First-principles data

crystal & space group & functional & result \\
\hline
SrCuGe3 & I4mm, tetragonal & rSCAN & volume of the conventional unit cell (10 atoms) 199.5 Å³ \\
KTl2Ag3S3 & P2_1/m, monoclinic & r2SCAN+rVV10 & cell volume V (18 atoms) 450.4 Å³ \\